Calculated properties

Q: What does GGA-PBEsol give for tetragonal Pb3STe2 (space group I4/mmm)?
A: The conventional cell volume is 371.7 Å³, the number of atoms in the cell is 12 and the volume per atom is 30.97 Å³.

Task: estimate the r²SCAN result for tetragonal Cs3AgF6 (space group I4/mmm).
Answer: conventional cell volume 440.2 Å³ and number of atoms in the cell 20

Task: estimate the GGA-PBEsol result for monoclinic HfMo2N3 (space group Cm).
Answer: conventional cell volume (24 atoms) 249.9 Å³ and volume per atom 10.41 Å³

Q: What does PET-OMAD-S (machine-learned potential) give for GeSi3 (space group Fmm2)?
A: The conventional cell volume is 348.1 Å³, the number of atoms in the cell is 16 and the volume per atom is 21.75 Å³.

Q: What does vdW-DF3-opt1 give for orthorhombic SnS (space group Cmc21)?
A: The conventional cell volume (8 atoms) is 191.4 Å³.

Task: estimate the MACE-MPA-0 (machine-learned potential) result for hexagonal Li2Sr2PAs (space group P-6m2).
Answer: conventional cell volume 138.8 Å³, number of atoms in the cell 6 and volume per atom 23.13 Å³

Q: What does OFR2 give for B3AsPSb (space group Cm)?
A: The conventional cell volume (12 atoms) is 171.9 Å³.

Q: What does r²SCAN give for tetragonal Zn2GaPN4 (space group I-4)?
A: The conventional cell volume (16 atoms) is 169.4 Å³.